According to r2SCAN+rVV10, tetragonal CaLa5Se8 (I-4, #82) has a DOS at EF of 0.56 per eV per atom.